First-principles data

Compound, Method, Remark, n-type SBH [eV], p-type SBH [eV]
Fd-3m LaMg2(100) on I4/mmm Ba3In2O6(001), r2SCAN+rVV10 with HSE06 band edges, this method failed a lab check: a barrier's change between two metals on one substrate, -0.392, 2.51